DFT results

1. HfNb3Si2C6 [P3m1]: PET-MAD-S 1.6 (machine-learned potential) conventional cell volume (12 atoms) 158.2 Å³
2. wurtzite BAs: PBE conventional cell volume (Z = 2) 56.94 Å³, volume per atom 14.23 Å³
3. Pd5Te [C2/m, No. 12]: r2SCAN conventional cell volume 389.5 Å³, number of atoms in the cell 24
4. HfZrO4 [P21]: PET-OMAD-S (machine-learned potential) conventional cell volume 137.6 Å³, number of atoms in the cell 12
5. In2NSb [Pmc21]: WC conventional cell volume (Z = 2) 191.6 Å³
6. GaAl2SbAs2 [Imm2, No. 44]: LDA conventional cell volume 289.6 Å³, number of formula units Z 2
7. WMoS4 [Pmmn, No. 59]: HSE06+D3 conventional cell volume 200.5 Å³, number of formula units Z 2
8. W3Re2O16 [C2, No. 5]: r2SCAN+U+rVV10 conventional cell volume (Z = 2) 595.1 Å³, volume per atom 14.17 Å³
9. ZnTeO3 [Pnma, No. 62]: PBE0 conventional cell volume 246.4 Å³, number of formula units Z 4, volume per atom 12.32 Å³
10. RhPt5 [Cmmm]: HSE06 conventional cell volume 178.4 Å³, number of atoms in the cell 12, volume per atom 14.86 Å³
11. BaCuZnIn [R3m]: PBEsol conventional cell volume (hexagonal axes) 303.1 Å³, number of formula units Z 3
12. TiTaCN [R3m]: PET-MAD-S 1.6 (machine-learned potential) conventional cell volume (hexagonal axes, 12 atoms) 125.5 Å³, volume per atom 10.46 Å³